Simulation summary

With PET-MAD-S 1.6 (machine-learned potential), we obtain for Sn6SSe2Te3 (C2/m) a unit-cell volume (Z = 2) of 705.7 Å³. Calculations on wurtzite CdSe with PBEsol yield a conventional cell volume (Z = 2) of 112.6 Å³ and a volume per atom of 28.14 Å³. Calculations on Cs8Zn8Mo12O47(O2) (P1) with r²SCAN yield a unit-cell volume (77 atoms) of 1286 Å³ and a volume per atom of 16.70 Å³. Calculations on Rb6Te2Se (Immm) with PET-OMAD-S (machine-learned potential) yield a cell volume (18 atoms) of 847.9 Å³. With r²SCAN, we obtain for Rb2SiS3 (C2/m) a unit-cell volume of 720.7 Å³ and a number of atoms in the cell of 24. Calculations on LaGaBiSb (C2221) with r²SCAN yield a cell volume of 465.1 Å³ and a number of atoms in the cell of 16. Calculations on Pd (Fm-3m) with PBE yield a cell volume of 61.42 Å³ and a number of atoms in the cell of 4. Calculations on HgInBr4 (P-1) with MACE-MPA-0+D3(BJ) (machine-learned potential) yield a cell volume V of 410.8 Å³ and a number of formula units Z of 2.